Computed values

SrCuAu4Sn2 (R-3m, rhombohedral); r2SCAN; σ_abs/V for a small spherical nanoparticle in water at λ = 400–700 nm: 18 μm²/μm³; σ_abs/V for a small spherical nanoparticle in water at λ = 700–1350 nm: 2.8 μm²/μm³
SrTiRhP2 (I-4m2, tetragonal); r2SCAN; formation energy: -1.2 eV atom⁻¹
KAgAu2F8 (I-4, tetragonal); r2SCAN; ΔE_hull: 47 meV/atom; cohesive energy per atom: 3.05 eV atom⁻¹; ρ: 6.36 g/cc; heat of formation with spin-orbit effects included: -1.599 eV atom⁻¹
orthorhombic PbO(100)/orthorhombic MgB7(011); r2SCAN+rVV10; W_sep: 0.688 J m⁻²; shortest nearest-neighbour distance across the interface: 2.10 Å; interface dipole: -1.51 eV
LiC2O2 (C2/m, monoclinic), H_i, growth conditions most conducive to defect formation; r2SCAN with HSE06 band edges; formation energy E_f of the defect with charge +1 for a Fermi level at the top of the valence band: -0.02 eV; formation energy E_f of the defect with charge 0 for a Fermi level at the top of the valence band: 2.35 eV; formation energy E_f of the defect with charge -1 for a Fermi level at the top of the valence band: 4.07 eV
ThCr2Ge2 (I4/mmm); r2SCAN; Cr-site μ_spin magnitude (incl. SOC): 3.18 Bohr magnetons
KAgTe (P4/nmm, tetragonal); HSE06; formation energy: -0.7 eV atom⁻¹
GaAl2N3 (Cm, monoclinic), Si_Ga, at (0, 0, 0), Wyckoff 2a; r2SCAN with HSE06 band edges; (+1/0) defect level above the top of the valence band: 4.63 eV; (+1/0) defect level below the bottom of the conduction band: 0.05 eV
BaZrSb2O8 (P-3m1, trigonal); PBEsol; lowest ω_opt(Γ) (< 0 if imaginary): -74.58 cm-1; average ε_∞: 3.694; static refractive index n(0) averaged over directions: 1.922; signed birefringence (n_ε − n_ω): -0.044
bromellite (beryllium oxide), (Li_Be–H_i) defect complex; HSE06; metastable (0/-1) defect level above the top of the valence band: 7.15 eV; metastable (0/-1) defect level below the bottom of the conduction band: 2.43 eV; metastable (-1/-2) defect level above the top of the valence band: 5.47 eV; metastable (-1/-2) defect level below the bottom of the conduction band: 4.11 eV
Zr2Fe2In(1 3 0) slab (Cmmm, orthorhombic); r2SCAN; surface energy γ: 1.6 J m⁻²
TaMo4 (I4/mmm, tetragonal); r2SCAN; B_0: 261 GPa